First-principles data

crystal  symmetry  theory  formation energy [eV/atom]
BeTe  F-43m  HSE06+D3  -0.5